{"compound": "ZrRuRhPt", "space_group": "Pmmm", "method": "DFT-r2SCAN", "Zr-site Vzz [×10²¹ V/m²]": -0.80, "EFG asymmetry (Zr)": 0.96, "absolute value of eQV_zz/h at the zirconium nucleus [MHz]": 3.43, "highest Zr NQR frequency [MHz]": 0.913}
{"compound": "RhAsS", "space_group": "Pmn21", "method": "DFT-r2SCAN", "Rh-site Vzz [×10²¹ V/m²]": 1.82, "EFG asymmetry (Rh)": 0.54, "As-site Vzz [×10²¹ V/m²]": 24.3, "EFG asymmetry (As)": 0.10, "absolute value of eQV_zz/h at the arsenic nucleus [MHz]": 183, "highest As NQR frequency [MHz]": 91.6}